First-principles data

Zr<sub>4</sub>CuP (P4/mcc); DFT-r2SCAN; plasma energy (a): 2.6 eV; plasma energy (c): 3.8 eV
Hf2BN (Cmcm); DFT-r2SCAN; shear modulus: 148 GPa; Young's modulus: 365 GPa
AcHICl (R3m); r2SCAN+rVV10 shifted to the HSE06 gap; refractive index at long wavelengths: 2.03; electronic permittivity: 4.11; refractive index at 589 nm: 2.08; birefringence at long wavelengths: 0.051; birefringence at 589 nm: 0.058; Abbe number: 25
Mo<sub>2</sub>S<sub>3</sub> (P2<sub>1</sub>/m), [010] axis strained uniaxially by +1.5%; mBEEF; density of states within about 0.2 eV of the Fermi level: 0.406 states/eV per atom
amorphous Hf<sub>0.7</sub>Zr<sub>0.2</sub>Al<sub>0.1</sub>O<sub>1.95</sub>; r2SCAN+rVV10 (remark: a learned potential made the glass); harmonic heat capacity (100 K): 0.125 J/(g K); harmonic heat capacity (150 K): 0.190 J/(g K); harmonic heat capacity (200 K): 0.242 J/(g K); harmonic heat capacity (250 K): 0.281 J/(g K); harmonic heat capacity (300 K): 0.310 J/(g K); harmonic heat capacity (400 K): 0.347 J/(g K)
Si<sub>0.25</sub>Ge<sub>0.71875</sub>Sn<sub>0.03125</sub>/Si<sub>0.0625</sub>Ge<sub>0.9375</sub>, pseudomorphic on Ge(001); HSE06 with spin–orbit coupling; electron barrier from the first layer into the second: 0.032 eV; hole barrier from the first layer into the second: -0.080 eV; theoretical first layer's gap: 0.809 eV; theoretical second layer's gap: 0.760 eV
KLiS (P4/nmm); DFT-r2SCAN; rms displacement along one axis at 0 K (K): 0.063 Å; rms displacement along one axis at 0 K (Li): 0.090 Å; rms displacement along one axis at 0 K (S): 0.057 Å
Ti2CrB6 (P6/mmm); DFT-r2SCAN; formation energy: -0.85 eV/atom
Co<sub>2</sub>RhNi<sub>3</sub>Zn<sub>6</sub> (Immm); DFT-PBEsol; density of states within about 0.4 eV of the Fermi level: 0.725 states/eV per atom; shear modulus (Hill average): 74.23 GPa; Young's modulus (Hill average): 196.2 GPa; highest zone-centre vibration of the computed cell: 283.7 cm⁻¹; energy of mixing from RhNiZn2 and CoNiZn2 in the Fm-3m structure: 4.021 meV/atom; Poisson's ratio (Hill average): 0.321
Ti<sub>5</sub>Cu<sub>8</sub>Zn<sub>3</sub> (Pm-3m); DFT-r2SCAN; shear modulus: 36 GPa; Young's modulus: 99 GPa
Y<sub>2</sub>CoMnCSi<sub>2</sub> (Cm), [001] axis strained uniaxially by -3%; DFT-r2SCAN; longest distance from Co to its first shell of neighbours: 1.826 Å; mean transverse strain: 0.768 %
LuTl on amorphous ZrO2; DFT-r2SCAN (remark: a learned potential made the glass); work function of the parted electrode: 3.216 eV; unrelaxed work of separation: 3.077 J/m²
Ba2PdHfO6 (Fm-3m); DFT-r2SCAN; bulk over shear modulus: 1.62; longitudinal sound speed: 6.19 km/s; transverse sound speed: 3.60 km/s; mean sound speed: 4.00 km/s; Debye temperature: 498 K; minimum lattice thermal conductivity: 1.3 W/(m K)
Ba<sub>5</sub>Gd<sub>8</sub>Co<sub>4</sub>O<sub>21</sub> (I4/m); r2SCAN+U; mean Bader basin volume (Ba): 23.5 Å³; mean Bader basin volume (Gd): 14.0 Å³; mean Bader basin volume (Co): 9.9 Å³; mean Bader basin volume (O): 13.7 Å³
TaNbRhAu (P4mm); DFT-r2SCAN; resistivity times mean free path along worst axis: 23.6 ×10⁻¹⁶ Ω m²
Gd<sub>2</sub>Co<sub>2</sub>Al (Immm); DFT-r2SCAN; electrons per atom (filled shells, Al 3p): 2.4; band centre from the Fermi level (filled shells, Al 3p): -2.23 eV
CrTiSe<sub>3</sub> (P2<sub>1</sub>/m); DFT-r2SCAN; field gradient Vzz (Cr): 0.52 ×10²¹ V/m²; field gradient's asymmetry (Cr): 0.91; quadrupole coupling size (Cr): 1.90 MHz; highest NQR line (Cr): 1.08 MHz; field gradient Vzz (Ti): -3.12 ×10²¹ V/m²; field gradient's asymmetry (Ti): 0.46
AlRuO<sub>4</sub> (P2<sub>1</sub>/c); DFT-r2SCAN; volume: 9.8 Å³/atom
SrCaMgH<sub>6</sub> (P3m1), superlattice with 1/1 periodicity; DD-RSH-CAM; theoretical band gap: 3.89 eV
RbZn<sub>4</sub>(BO<sub>3</sub>)<sub>3</sub> (P2/c), vacant B site, 2f site at (0.5, 0.65, 0.25); r2SCAN with HSE06 band edges (remark: further charges may be stable); zero phonon line (hole capture at charge -2): 2.86 eV; relaxation energy (hole capture at charge -2): 1.87 eV; mean phonon energy (hole capture at charge -2): 19 meV; lower bound on the Huang Rhys factor (hole capture at charge -2): 96.5; classical barrier to nonradiative capture (hole capture at charge -2): 0.13 eV; emission peak if radiative (hole capture at charge -2): 0.99 eV
MnCo<sub>6</sub>Si (Amm2); DFT-r2SCAN; volume: 11.1 Å³/atom
Ca<sub>4</sub>LaS<sub>5</sub> (I4/mmm); DFT-r2SCAN; interband ε2 (3 eV): 0.47; interband ε2 (5 eV): 4.3
BaLaPd<sub>2</sub>P<sub>2</sub> (P-3m1), pressure: 3 GPa; DFT-r2SCAN; lowest optical phonon at the zone centre (negative if imaginary): 74.10 cm⁻¹
C-type Sc<sub>2</sub>O<sub>3</sub>, vacant Sc site; PBE0 (remark: the host may rearrange around v_Sc(+2); the host may rearrange around v_Sc(+1); a lower state of v_Sc(+2) may be missing); transition level above valence band (+2/+1): 1.07 eV